DFT results

Q: What does DFT-HSE06 give for the (110) facet of petedunnite (ZnCaSi<sub>2</sub>O<sub>6</sub>) in C2/c, monoclinic (O-terminated, with Zn beneath, from the bulk band edges)?
A: The surface electron affinity (EA) is 2.36 eV.

Task: estimate the r2SCAN+rVV10 with HSE06 band edges result for interstitial Mo in 3R-MoS2 in R3m (in the growth that favours it most) (remark: further charges may be stable).
Answer: defect formation energy at the valence band maximum (q = +2) 1.77 eV, defect formation energy at the valence band maximum (q = +1) 2.19 eV, defect formation energy at the valence band maximum (q = 0) 3.26 eV, defect formation energy at the valence band maximum (q = -2) 6.32 eV and defect formation energy at the valence band maximum (q = -3) 8.15 eV